According to PBEsol, rhombohedral FeRh2In (space group R-3m) (remark: not the ground state) has a net spin moment of 0.00 μ_B/atom.

According to r²SCAN, tetragonal Ta10NbPd (space group P4/mmm) has a net spin moment of 0.00 μ_B/atom.

At the HSE06 level, orthorhombic BiAlO3 (space group Pnma) shows a net spin moment of 0.00 μ_B/atom.

According to r²SCAN, Nb3Fe8Ga (space group P3m1) has a net spin moment of 1.35 μ_B/atom.

According to r2SCAN+rVV10, monoclinic B2O2S (space group C2) has a net spin moment of 0.00 μ_B/atom.

According to HSE06, monoclinic Cr2(PO4)(P2O7) (space group Cc) (remark: the magnetic order is undecided) has a net spin moment of 0.31 μ_B/atom.

At the r²SCAN level, monoclinic Au3Ru2O6 (space group C2/m) shows a net spin moment of 0.00 μ_B/atom.

At the r²SCAN level, orthorhombic Nb6GaC4 (space group Cmcm) shows a net spin moment of 0.00 μ_B/atom.

At the PBEsol level, Mn3CoGa4 (space group P4/mmm) shows a net spin moment of 0.89 μ_B/atom.

At the r²SCAN level, monoclinic Na4AcO4 (space group C2/m) shows a net spin moment of 0.11 μ_B/atom.

According to r²SCAN, Ti3Nb2CN4 (space group P-3m1) has a net spin moment of 0.00 μ_B/atom.

According to r²SCAN, monoclinic NaCr5S8 (space group Cm) has a net spin moment of 0.21 μ_B/atom.

According to r2SCAN+rVV10, Na2ReCl6 (space group R-3) has a net spin moment of 0.00 μ_B/atom.

At the r²SCAN level, rhombohedral Sr3PuO6 (space group R-3) shows a net spin moment of 0.20 μ_B/atom.

At the rMS-RPBEl level, rhombohedral Pd3Pt2Ni3 (space group R3m) (FM state) shows a net spin moment of 0.51 μ_B/atom.

According to MGGAC, orthorhombic Mn2N (dimanganese nitride) (space group Pnnm) has a net spin moment of 1.65 μ_B/atom.

At the r2SCAN+rVV10 level, K2LiEuI6 (space group Fm-3m) shows a net spin moment of 0.60 μ_B/atom.

According to HISS, trigonal FeMnCo2Pt8 (space group P-31m) (lattice fixed to that of FeMnCo2Ni8) has a net spin moment of 1.11 μ_B/atom.

According to PBE, AuBe5-type ZrNi5 (space group F-43m) has a net spin moment of 0.10 μ_B/atom.

At the r2SCAN+rVV10 level, β-zirconium oxide phosphate shows a net spin moment of 0.00 μ_B/atom.

According to r²SCAN, Mn2CrGa (space group Fm-3m) has a net spin moment of 1.04 μ_B/atom.

According to r²SCAN, rhombohedral Mo2Cr3Fe (space group R-3m) has a net spin moment of 0.00 μ_B/atom.

At the r2SCAN+rVV10 level, AgMgZnInTe4 (space group I-4) shows a net spin moment of 0.00 μ_B/atom.

According to r²SCAN, AgCrS2 (space group R3m) has a net spin moment of 0.00 μ_B/atom.

According to r2SCAN+rVV10, hexagonal KAuTe (space group P63/mmc) has a net spin moment of 0.00 μ_B/atom.

At the r²SCAN level, tetragonal Ti2MnAu (space group P4/mmm) shows a net spin moment of 0.00 μ_B/atom.

According to r2SCAN+rVV10, Cs2NaGdBr6 (space group Fm-3m) has a net spin moment of 0.70 μ_B/atom.

At the r2SCAN+U level, triclinic UP2O7 (space group P1) shows a net spin moment of 0.10 μ_B/atom.

According to GAM, trigonal Ag2CrS2F (space group P-3m1) (parallel spin configuration) has a net spin moment of 0.50 μ_B/atom.

According to r2SCAN+rVV10, monoclinic BiIn3S6 (space group P21/m) has a net spin moment of 0.00 μ_B/atom.

According to r²SCAN, cubic DyMgPdAg (space group F-43m) (remark: 4f moments left out) has a net spin moment of 0.00 μ_B/atom.

According to HSE06, CoTi2O5 (space group Cmcm) has a net spin moment of 0.00 μ_B/atom.